compound, space group, theory, result
Li₈Ge, "I4/mmm, No. 139", PBEsol, volume of the unit cell 313.2 Å³; number of formula units Z 2
CuAu-type LiBi, -, r²SCAN+rVV10, volume of the unit cell 47.02 Å³; number of atoms in the cell 2
ZrTa₂C₃, "P3̄m1, No. 164", optB88-vdW, volume of the unit cell (6 atoms) 70.80 Å³; volume per atom 11.80 Å³
K2NiAs2, Cmcm, r²SCAN, volume of the unit cell (20 atoms) 550.8 Å³
Ni₂H₃, "P3̄m1, No. 164", r²SCAN, volume of the unit cell 28.80 Å³; number of atoms in the cell 5; volume per atom 5.760 Å³
alpha-cristobalite SiO₂, -, non-SCC DFTB (tight binding), volume of the unit cell 162.2 Å³; number of atoms in the cell 12
Ba₃CaAu, "Pm3̄m, No. 221", r²SCAN, volume of the unit cell (5 atoms) 269.5 Å³
Rb2TaI2Br4, Fmmm, r²SCAN+rVV10, volume of the unit cell (Z = 4) 1269 Å³
MgCdZn₄S₆, "Pmm2, No. 25", PET-OMat-S+D3(BJ) (machine-learned potential), volume of the unit cell (Z = 1) 249.5 Å³
Hf₃InC, "Pm3̄m, No. 221", r²SCAN, volume of the unit cell (Z = 1) 91.10 Å³
In2AlSb3, Cm, r²SCAN, volume of the unit cell (12 atoms) 314.6 Å³
ScPt₆Zn, "P4/mmm, No. 123", SevenNet-l3i5 (machine-learned potential), volume of the unit cell 125.9 Å³; number of atoms in the cell 8